When Cu5Ag (P4/mmm) is calculated with anisotropic Eliashberg theory in r2SCAN, the Tc (anisotropic Eliashberg, r2SCAN, any SOC correction included) is 0.0 K.
When Sc5ZrN6 (C2/m) is calculated with anisotropic Eliashberg theory in r2SCAN, the Tc (anisotropic Eliashberg, r2SCAN, any SOC correction included) is 0.0 K.